Calculations on body-centered cubic Na with rev-vdW-DF2 yield a unit cell volume of 73.23 Å³ and a number of atoms in the cell of 2.

With DFT-PBE, we obtain for HgZnSTe (P3m1) a unit cell volume of 112.8 Å³ and a number of atoms in the cell of 4.

With SevenNet-0 (machine-learned potential), we obtain for Sn$_{4}$NiCo (P4/mmm) a unit cell volume (Z = 1) of 122.9 Å³.

With r2SCAN+U+rVV10, we obtain for cubic MnSrO$_{3}$ a unit cell volume of 54.30 Å³ and a number of atoms in the cell of 5.

Calculations on Cs$_{4}$Ge$_{3}$S$_{3}$ (Fmm2) with DFT-PBEsol yield a unit cell volume of 1415 Å³ and a number of atoms in the cell of 40.

With DFT-r2SCAN, we obtain for Ta$_{4}$NiZn$_{3}$Bi$_{2}$La$_{2}$Sr$_{4}$O$_{24}$ (P$\bar{1}$) a unit cell volume of 512.4 Å³ and a number of formula units Z of 1.

Calculations on BiTl$_{2}$IrO$_{8}$ (Cmmm) with SevenNet-l3i5 (machine-learned potential) yield a unit cell volume (Z = 2) of 342.2 Å³ and a volume per atom of 14.26 Å³.

With DFT-r2SCAN, we obtain for HgNa$_{2}$S$_{2}$ (Cmce) a unit cell volume (20 atoms) of 507.4 Å³.

With DFT (LDA), we obtain for TlHgCuTe$_{3}$ (Cm) a unit cell volume of 376.8 Å³ and a number of atoms in the cell of 12.

Calculations on Ga$_{2}$CdS$_{4}$ (Fd$\bar{3}$m) with DFT-PBEsol yield a unit cell volume (Z = 8) of 1118 Å³.

With DFT-r2SCAN, we obtain for Ba2Cu4Zn3Ga (P-4m2) a unit cell volume of 203.7 Å³, a number of atoms in the cell of 10 and a volume per atom of 20.37 Å³.

Calculations on Mo$_{2}$Hf$_{2}$C$_{3}$ (R$\bar{3}$m) with DFT-r2SCAN yield a unit cell volume (hexagonal axes, 21 atoms) of 266.3 Å³ and a volume per atom of 12.68 Å³.

With rev-vdW-DF2, we obtain for MoTi$_{2}$S$_{2}$Se$_{4}$ (P3m1) a unit cell volume of 189.1 Å³ and a number of atoms in the cell of 9.

Calculations on EuNi2GeSi (I4mm) with DFT-r2SCAN yield a unit cell volume (Z = 2) of 161.9 Å³.

With DFT-PBEsol, we obtain for Mg$_{2}$Si (Fm$\bar{3}$m) a unit cell volume (12 atoms) of 253.0 Å³.

With DFT-HSE06, we obtain for ScYN$_{2}$ (I4$_{1}$/amd) a unit cell volume (16 atoms) of 207.5 Å³ and a volume per atom of 12.97 Å³.

Calculations on GaRuV (I4mm) with HSE03 yield a unit cell volume (6 atoms) of 80.67 Å³.

With rVV10, we obtain for MnMgSi (P4/nmm) a unit cell volume of 93.45 Å³ and a number of atoms in the cell of 6.

With MACE-MPA-0 (machine-learned potential), we obtain for MoW (Amm2) a unit cell volume of 190.3 Å³ and a number of formula units Z of 6.

Calculations on La5Sb3 (P63/mcm) with PBE+D3(BJ) yield a unit cell volume (Z = 2) of 515.7 Å³ and a volume per atom of 32.23 Å³.

Calculations on LaNi4B4 (P42/n) with DFT-r2SCAN yield a unit cell volume of 196.4 Å³ and a number of atoms in the cell of 18.

With DFT-PBEsol, we obtain for IrC$_{2}$ (Immm) a unit cell volume of 58.72 Å³ and a number of atoms in the cell of 6.

With MACE-MPA-0 (machine-learned potential), we obtain for Ta$_{5}$Zr$_{3}$N$_{8}$ (Amm2) a unit cell volume of 358.3 Å³ and a number of atoms in the cell of 32.

With revPBE+D3(BJ), we obtain for SnPbPAs (R3m) a unit cell volume (hexagonal axes) of 386.5 Å³, a number of atoms in the cell of 12 and a volume per atom of 32.21 Å³.

Calculations on Cd5Hg3Se4Te4 (R3m) with MACE-MPA-0 (machine-learned potential) yield a unit cell volume (hexagonal axes) of 1622 Å³ and a number of formula units Z of 3.

Calculations on CrO2 (Pa-3) with DFT-r2SCAN yield a unit cell volume of 104.8 Å³, a number of formula units Z of 4 and a volume per atom of 8.734 Å³.

With mBEEF, we obtain for VNbTi$_{4}$Si$_{4}$ (P4/m) a unit cell volume of 148.0 Å³ and a number of formula units Z of 1.

Calculations on YIr5 (P6/mmm) with DFT-r2SCAN yield a unit cell volume (6 atoms) of 103.1 Å³.

Calculations on PdPt$_{3}$ (P6$_{3}$/mmc) with EAM (force field) yield a unit cell volume of 120.5 Å³ and a number of atoms in the cell of 8.

Calculations on Sn8TeO7 (Cm) with r2SCAN+rVV10 yield a unit cell volume (Z = 2) of 720.5 Å³ and a volume per atom of 22.52 Å³.

Calculations on Be$_{2}$Hg$_{2}$MgS$_{5}$ (Imm2) with DFT-r2SCAN yield a unit cell volume (Z = 2) of 404.3 Å³.

With DFT-r2SCAN, we obtain for Ge$_{3}$SiC (Cm) a unit cell volume of 348.1 Å³ and a number of atoms in the cell of 20.